DFT results

Calculations on Ba<sub>2</sub>SrIn<sub>2</sub> in C2/m with DFT (r2SCAN) yield a hyperbolic spectral bandwidth Δ(ħω) of 0.00 eV and an average interband ε₂ between 800 and 2500 nm of 27.
Calculations on Ca<sub>2</sub>Ag<sub>3</sub>Ga<sub>4</sub>Al in P-4m2 with DFT (r2SCAN) yield a hyperbolic spectral bandwidth Δ(ħω) of 0.00 eV and an average interband ε₂ between 800 and 2500 nm of 33.
Calculations on YNiCuGa2 in I-4m2 with DFT (r2SCAN) yield a hyperbolic spectral bandwidth Δ(ħω) of 0.00 eV and an average interband ε₂ between 800 and 2500 nm of 26.
Calculations on Sc<sub>4</sub>Pt<sub>5</sub>Zn in P4/mmm with DFT (r2SCAN) yield a hyperbolic spectral bandwidth Δ(ħω) of 0.00 eV and an average interband ε₂ between 800 and 2500 nm of 23.
With DFT (r2SCAN), we obtain for La3Ge3Si2 in Cmcm a hyperbolic spectral bandwidth Δ(ħω) of 0.00 eV and an average interband ε₂ between 800 and 2500 nm of 43.
With DFT (r2SCAN), we obtain for Mg8InGa5 in I-4 a hyperbolic spectral bandwidth Δ(ħω) of 0.00 eV and an average interband ε₂ between 800 and 2500 nm of 91.
With DFT (r2SCAN), we obtain for Ca3Ni3Si2 in Pnma a hyperbolic spectral bandwidth Δ(ħω) of 0.00 eV and an average interband ε₂ between 800 and 2500 nm of 36.
With DFT (r2SCAN), we obtain for Ni4Cu3Zn2 in C2/m a hyperbolic spectral bandwidth Δ(ħω) of 0.00 eV and an average interband ε₂ between 800 and 2500 nm of 38.